Calculated properties

formula, symmetry, functional, cohesive energy by AFQMC [eV per atom], share of the cohesive energy that comes from correlation [%]
lithium niobate-type MgTiO₃, -, AFQMC on cohesion (with the RPA's size correction), 6.08, 38
Ca₃GeN₃, "R3̄, no. 148", AFQMC on cohesion (with the RPA's size correction), 4.36, 47